First-principles data

According to r2SCAN+U, CdNiF6 (space group R-3) has a total magnetic moment of 0.00 μB/formula unit. At the r2SCAN+rVV10 level, RbIn8 (space group I4/mmm) shows a total magnetic moment of 0.00 μB/formula unit. At the DFT (r2SCAN) level, cubic Laves phase ScIr2 shows a total magnetic moment of 0.00 μB/formula unit. According to r2SCAN+rVV10, V3NiSb5 (space group Pmma) has a total magnetic moment of 0.00 μB/formula unit. At the r2SCAN+rVV10 level, In3AlAs4 (space group P-43m) shows a total magnetic moment of 0.00 μB/formula unit. At the HSE06+D3 level, FrBeHBr2 (space group P212121) shows a total magnetic moment of 0.00 μB/formula unit. At the hybrid DFT (HSE06) level, Na8SrZnW2N8 (space group P1) shows a total magnetic moment of 0.00 μB/formula unit. According to RPBE, LiRu3S6 (space group P-3m1) (remark: another spin order may be lower) has a total magnetic moment of 0.71 μB/formula unit.